At the HSE06 level, HfOs4Zn2Ge [P4/mmm] shows a cell volume of 115.9 Å³ and a number of formula units Z of 1.

According to PET-OMat-S+D3(BJ) (machine-learned potential), NbRuBi [F-43m] has a unit cell volume of 245.3 Å³ and a number of atoms in the cell of 12.

At the MACE-MPA-0 (machine-learned potential) level, Hf₃Si₄Zr [Pmm2, no. 25] shows a unit-cell volume of 143.1 Å³ and a number of formula units Z of 1.

At the MACE-MPA-0 (machine-learned potential) level, SrCd5P4 [P-3m1] shows a cell volume V (Z = 1) of 234.3 Å³ and a volume per atom of 23.43 Å³.